First-principles data

We ran RPA@r²SCAN on Ga$_2$Pd$_3$ in P$\bar{3}$m1 and found that its formation energy from the elements is -0.5 eV/atom. We ran r2SCAN meta-GGA on CsCl-type AuY (111) (top layer half a layer of Au, then Y) and found that its isotropic surface stress f (tensile positive) is 1.6 N/m. When Na6S2Se in I4/mmm is calculated with HISS, the computed energy gap is 3.7 eV. When FrK$_2$TaTe$_4$ in I$\bar{4}$2m is calculated with r²SCAN+rVV10 shifted to the HSE06 gap, the computed onset–gap separation (E$_{onset}$ − E$_{gap}$) is 0.05 eV, the direct-transition absorption onset at α = 10 × 10⁴ cm⁻¹ is 2.45 eV, the α$_{direct}$ at λ = 589 nm is 2.5 per μm and the ideal solar cell efficiency for a 0.5 μm thick absorber with direct absorption only is 22.9 %. We ran HSE06 hybrid DFT on NaLaTi$_2$O$_6$ (sodium lanthanum titanate) in Pmn2$_1$ and found that its computed E$_g$ (direct) is 3.78 eV, its computed SOC-corrected band gap is 3.72 eV, its ρ$_{calc}$ is 5.13 g/cm3 and its energy relative to the most stable decomposition products is 25 meV atom⁻¹. We ran r2SCAN meta-GGA on Y3Pd4Ga2 in C2/m and found that its elastic stiffness C44 is 18.3 GPa, its elastic stiffness C55 is 33.0 GPa, its elastic stiffness C66 is 26.6 GPa, its elastic stiffness C15 is -11.9 GPa, its elastic stiffness C25 is -23.4 GPa and its elastic stiffness C35 is -7.4 GPa. When CuO$_2$Rb$_3$ in P2$_1$/c (temperature: 300) is calculated with r²SCAN+U, the largest eigenvalue of κ$_{lat}$ (r2SCAN+U, phonon BTE, T = 300 K) is 0.86 W m-1 K-1, the average lattice thermal conductivity of the isotopically pure crystal at 300 K (BTE, r2SCAN+U) is 0.77 W m-1 K-1, the r2SCAN+U BTE 4ph share of heat-carrying phonon scattering at T = 300 K is 18.2 %, the phonon mean free path at 50% cumulative lattice thermal conductivity at 300 K (BTE, r2SCAN+U) is 12.1 nm, the κ$_L$ along a at 300 K (BTE, r2SCAN+U) is 0.78 W m-1 K-1 and the b-axis lattice thermal conductivity κ$_l$ at T = 300 K from Boltzmann transport theory at the r²SCAN+U level is 0.74 W m-1 K-1. We ran r2SCAN meta-GGA on N$_2$SeSnTi$_4$ in P$\bar{6}$m2 and found that its avg. Bader vol. (Ti) is 9.6 Å³, its avg. Bader vol. (Sn) is 26.5 Å³, its avg. Bader vol. (N) is 12.2 Å³ and its avg. Bader vol. (Se) is 21.2 Å³.